Calculated properties

Crystal; Symmetry; Method; States at the Fermi level [per eV per atom]
TiAu4In; Pmmm; DFT (r2SCAN); 0.45
monoclinic Ca2Pd2Sn; C2/c; DFT (r2SCAN); 0.63